DFT results

In4Ag8Sr (space group I4/mmm) by r2SCAN → unscreened free-electron (Drude) plasma energy 5.49 eV, smallest eigenvalue of the unscreened plasma frequency tensor 4.96 eV, lowest plasmon excitation energy 8.00 eV, negative of the ratio of the real to the imaginary part of the permittivity at 633 nm 1.4, solar-weighted absorptance of an optically thick sample 25 %, luminous transmittance of a 10 nm thick film 30 %
Al2SeO6 (space group Pnnm) by r2SCAN → electron effective mass along the b axis 0.60 m_0, effective mass of electrons along the crystallographic c axis 0.71 m_0, conduction-band effective mass along a 1.0 m_0
Pu3BiTl3Se8 (space group R-3m) by r2SCAN+rVV10 → N(EF) including spin-orbit coupling 0.70 per eV per atom
CuBaGe2 (space group R-3m), in the BaPdGe2 lattice by AM05 → calculated E_gap 0.00 eV
Mg3Zn3GeO8 (space group C2/m) by r2SCAN-L → calculated E_gap 2.41 eV
TiSBr (space group Pmmn) by rev-vdW-DF2 → magnetization M 0.00 Bohr magnetons per atom
Cd3HgSe4 (space group P-43m) by HSE06+SOC → undoped electrical conductivity over relaxation time at 600 K 0.00044 ×10¹⁸ per Ω m s, undoped electrical conductivity over relaxation time at 900 K 0.017 ×10¹⁸ per Ω m s
BiCeTl2Se4 (space group P2/m) by r2SCAN+rVV10 → principal component of the electric field gradient at the bismuth site 6.92 ×10²¹ V/m², (Vxx − Vyy)/Vzz at the Bi site 0.62, size of the Bi NMR quadrupolar coupling CQ 70.6 MHz, highest-frequency Bi NQR line 11.4 MHz
Sn3InPd4Ca2 (space group P-4m2) by r2SCAN → N(EF) including spin-orbit coupling 0.50 per eV per atom
In3Te2Se2 (space group C2/m), point defect V_Te^0, in the tellurium-rich limit by r2SCAN+rVV10 → energy of formation 1.53 eV
CoFe5Ge6(100) (space group P2/m), top layer 0.5 Ge (out of FeGe3), then half a plane of FeCo, FeGe2.5 (out of FeGe3) and 2 Fe by r2SCAN → specific surface energy 1.53 J m-2
Re3CsS4Br2 (space group P2_1/c) by r2SCAN+rVV10 → energy spacing of the two uppermost valence bands 0.00 eV